{"formula": "Zr4AlSi", "sg": "I422", "xc": "DFT-r2SCAN", "mean Bader atomic volume of zirconium [Å3]": 19.1, "mean Bader atomic volume of aluminum [Å3]": 19.6, "mean Bader atomic volume of silicon [Å3]": 25.2}
{"formula": "MgZnAl", "sg": "Imma", "xc": "PET-OMAD-S (machine-learned potential)", "GH [GPa]": 22.58, "Young's modulus E in the Hill approximation [GPa]": 60.81, "Poisson's ratio (Voigt–Reuss–Hill average)": 0.346, "isotropic aggregate VP [km s⁻¹]": 5.049, "transverse sound velocity vt of the polycrystalline aggregate [km s⁻¹]": 2.449, "Debye temperature ΘD from the average sound velocity [K]": 317.7}
{"formula": "Ba2InPb", "sg": "Amm2", "xc": "r²SCAN+rVV10", "shear modulus [GPa]": 16, "Young's modulus E [GPa]": 41}
{"formula": "Zr4InC2S", "sg": "P-6m2", "xc": "DFT-r2SCAN", "Re εr at 633 nm wavelength": 1.5, "imaginary part of the dielectric constant at a wavelength of 633 nm": 16}
{"formula": "Ba2ZnSb2", "sg": "Ibam", "xc": "r²SCAN+rVV10", "electron band mass [m0]": 0.84}
{"formula": "AgIn5S8", "sg": "F-43m", "case": "S on the In site, Wyckoff 16e, fractional coordinates (0.63, 0.63, 0.63), defect formation energy minimized over allowed chemical potentials", "xc": "r²SCAN with HSE06 band edges", "remark": "further charges may be stable", "formation energy for EF in the middle of the band gap [eV]": 1.22}
{"formula": "InGa2TeSe2", "sg": "P3m1", "case": "+3.6% biaxial strain in the (0001) plane", "xc": "r²SCAN+D3(BJ)", "strain energy Es [meV atom⁻¹]": 20.23, "mean in-plane stress σ∥ (positive = tensile) [GPa]": 3.024}
{"formula": "Ca3AlAs3", "sg": "Pnma", "case": "for T = 600 K", "xc": "DFT-r2SCAN", "v_median of heat carriers along the axis of largest κ [km s⁻¹]": 1.8, "median lifetime of heat-carrying phonons along the direction of highest thermal conductivity [ps]": 2.7}
{"formula": "Fm-3m ThP(100) on R-3m MoB2(10-11)", "xc": "r²SCAN+rVV10", "work of separation W_sep [J m-2]": 2.65, "closest atomic contact across the interface [Å]": 2.12, "contact potential across the interface [eV]": -1.51}
{"formula": "Pb3SnO6", "sg": "R-3", "xc": "RS-DDH", "computed electronic band gap [eV]": 1.8}
{"formula": "film of tetragonal TiAl(101) on ilmenite-type CaSnO3(0001)", "xc": "r²SCAN+rVV10", "remark": "this method failed a lab check: work of separation", "work of separation W_sep [J m-2]": 0.856}
{"formula": "Sc6Ni2N", "sg": "P21/c", "xc": "r²SCAN with the coupling to phonons", "γ (r2SCAN) [mJ/(mol K²)]": 46.89}
{"formula": "Zr3PdCu2Al3", "sg": "P-62m", "xc": "DFT-r2SCAN", "mean Bader charge on zirconium atoms [e]": 1.48, "mean Bader charge on palladium atoms [e]": -3.13, "mean Bader charge on copper atoms [e]": -2.18, "mean Bader charge on aluminum atoms [e]": 1.02}
{"formula": "ZrNi2Ga on Si(111)", "xc": "r²SCAN with HSE06 band edges", "remark": "this method failed its lab check", "electron Schottky barrier [eV]": 0.49, "hole Schottky barrier [eV]": 0.63}
{"formula": "Na2CaNpBr8", "sg": "P2/m", "xc": "r²SCAN+U", "ΔE_hull [meV atom⁻¹]": 28, "mass per unit volume [g/cm^3]": 3.98}
{"formula": "AgCuSn", "sg": "F-43m", "xc": "DFT-HSE06", "electronic density of states near the Fermi level (within about 0.2 eV) [states/eV per atom]": 0.305, "⟨vF⟩ [10⁵ m/s]": 13.68}